DFT results

1. ordered Ga₀.₇₅Al₀.₂₅Sb [P-43m, No. 215], V_Ga center: hybrid DFT (HSE06) (+/-) charge transition level above the VBM 0.20 eV, (+/-) charge transition level below the CBM 0.86 eV, (-/2-) charge transition level above the VBM 0.38 eV, (-/2-) charge transition level below the CBM 0.69 eV, (2-/3-) charge transition level above the VBM 0.53 eV, (2-/3-) charge transition level below the CBM 0.54 eV
2. BaMg₃(CO₃)₄ [R32, No. 155], Ni_Mg center: r²SCAN with HSE06 band edges (remark: further charges may be stable) acceptor ionization energy (0/-) 4.95 eV, (0/-) charge transition level below the CBM 1.86 eV, (-/2-) charge transition level above the VBM 5.69 eV, (-/2-) charge transition level below the CBM 1.12 eV, (2-/4-) charge transition level above the VBM 6.17 eV, (2-/4-) charge transition level below the CBM 0.65 eV
3. Ta9VO25 [I-4], interstitial V: r²SCAN with HSE06 band edges (remark: further charges may be stable) (2+/+) charge transition level above the VBM 3.83 eV, (2+/+) charge transition level below the CBM 0.22 eV
4. Sr4SeS3 [C2/m], N on S's site, site 4i at 0.25 0 0.75: r²SCAN+rVV10 with HSE06 band edges (remark: further charges may be stable) (2+/0) charge transition level above the VBM 0.58 eV, (2+/0) charge transition level below the CBM 2.69 eV, acceptor ionization energy (0/-) 1.62 eV, (0/-) charge transition level below the CBM 1.65 eV
5. MgAs₄ [P4₁2₁2, No. 92], Te_As center, Wyck. 8b, frac. coords. 0.02 0.9 0.13: r²SCAN with HSE06 band edges (remark: further charges may be stable) (+/0) charge transition level above the VBM 1.26 eV, donor ionization energy (+/0) 0.21 eV
6. tetragonal lanthanum oxide fluoride, Oᵢ center: r²SCAN with HSE06 band edges (remark: further charges may be stable) (2+/0) charge transition level above the VBM 0.97 eV, (2+/0) charge transition level below the CBM 5.39 eV
7. sapphire (aluminium oxide), Siᵢ center: r²SCAN with HSE06 band edges (2+/0) charge transition level above the VBM 6.02 eV, (2+/0) charge transition level below the CBM 2.07 eV, (2-/4-) charge transition level above the VBM 8.08 eV, (2-/4-) charge transition level below the CBM 0.01 eV
8. NdOCl [P4/nmm], O on Cl's site: DD-RSH-CAM (remark: 4f levels left out) (3+/2+) charge transition level above the VBM 0.81 eV, (3+/2+) charge transition level below the CBM 6.43 eV, (2+/+) charge transition level above the VBM 1.34 eV, (2+/+) charge transition level below the CBM 5.90 eV, (+/0) charge transition level above the VBM 2.84 eV, donor ionization energy (+/0) 4.40 eV
9. samarium(III) iodate [P2₁/c, No. 14], S_O center, 4e site (0.36, 0.66, 0.05): hybrid DFT (HSE06) (remark: 4f levels left out) (4+/3+) charge transition level above the VBM 0.95 eV, (4+/3+) charge transition level below the CBM 4.04 eV, (3+/2+) charge transition level above the VBM 1.46 eV, (3+/2+) charge transition level below the CBM 3.53 eV, (2+/+) charge transition level above the VBM 1.78 eV, (2+/+) charge transition level below the CBM 3.21 eV
10. KNaLaNbO₅ [P4/nmm, No. 129], V_Na center: hybrid DFT (HSE06) (3+/2+) charge transition level above the VBM 0.82 eV, (3+/2+) charge transition level below the CBM 4.24 eV
11. Si₃₆.₃₆N₁₈.₁₈O₄₅.₄₅ glass (at.%), Zr_Si center, site-to-site average: DFT (r2SCAN) (remark: the same calculation in HSE06 failed its lab check in oxides; a learned potential made the glass) (+/0) charge transition level above the VBM -0.27 eV, acceptor ionization energy (0/-) 3.81 eV
12. LiMg₂RuH₇ [P6₃/mmc, No. 194], V_Ru center: hybrid DFT (HSE06) (remark: further charges may be stable) (2+/0) charge transition level above the VBM 2.76 eV, (2+/0) charge transition level below the CBM 1.78 eV, (0/2-) charge transition level above the VBM 3.56 eV, (0/2-) charge transition level below the CBM 0.99 eV